Computed values

We ran r²SCAN on a (111)-oriented GaBiO4 surface (space group P2/c, no. 13) and found that its work function Φ is 6.44 eV.
We ran r2SCAN+rVV10 on a (101)-oriented In4NiMg surface (space group P4/mmm, no. 123) (NM calculation) and found that its work function Φ is 4.10 eV.
When the (100) surface of VAuGa (space group P4/nmm) (ending in VAuGa over VAuGa) is calculated with r²SCAN, the work function Φ is 4.02 eV.
We ran r2SCAN+rVV10 on a (10-1)-oriented Bi3Zn2Ca2 surface (space group C2/m, no. 12) (outermost layer Bi, subsurface Zn) and found that its work function Φ is 4.42 eV.
We ran r²SCAN on a (111)-oriented ZnPt2Ti surface (space group Fm-3m, no. 225) and found that its work function Φ is 4.81 eV.
We ran GGA-PBEsol on a (110)-oriented RuWNbTa surface (space group F-43m, no. 216) (t_film = 6.7 Å) and found that its work function Φ is 4.70 eV.
We ran r²SCAN on the (100) surface of NbBe2 (space group Fd-3m) (ending in Nb over 2 Be) and found that its work function Φ is 3.31 eV.
When a (010)-oriented Al5GaFe6 surface (space group C2/m, no. 12) is calculated with r²SCAN, the work function Φ is 4.56 eV.